DFT results

Q: What does r2SCAN-L give for TaSi3CGe3 (space group R3m) (remark: doubtful: it includes the strain energy of another functional's geometry)?
A: The ΔH_f is 0.2 eV per atom.